CuUO4 [P21/c], at 300 K; r²SCAN; lattice thermal conductivity along the a axis within a single 100 nm grain: 6.4 W/(m·K); lattice thermal conductivity along the b axis within a single 100 nm grain: 5.2 W/(m·K); phonon thermal conductivity in the c direction inside one 100 nm grain: 4.8 W/(m·K)
rhombohedral BiFeIn2O6 [R3], at T = 300 K; r2SCAN+U; lattice thermal conductivity along the a axis within a single 100 nm grain: 2.7 W/(m·K); lattice thermal conductivity along the b axis within a single 100 nm grain: 2.7 W/(m·K); phonon thermal conductivity in the c direction inside one 100 nm grain: 2.5 W/(m·K)
hexagonal Gd3CuSnS7 [P63], at T = 300 K; r²SCAN; lattice thermal conductivity along the a axis within a single 100 nm grain: 0.80 W/(m·K); lattice thermal conductivity along the b axis within a single 100 nm grain: 0.80 W/(m·K); phonon thermal conductivity in the c direction inside one 100 nm grain: 1.0 W/(m·K)
monoclinic Y2NiTiO6 [P21/c], at T = 600 K; r2SCAN+U; lattice thermal conductivity along the a axis within a single 100 nm grain: 2.4 W/(m·K); lattice thermal conductivity along the b axis within a single 100 nm grain: 2.4 W/(m·K); phonon thermal conductivity in the c direction inside one 100 nm grain: 2.3 W/(m·K)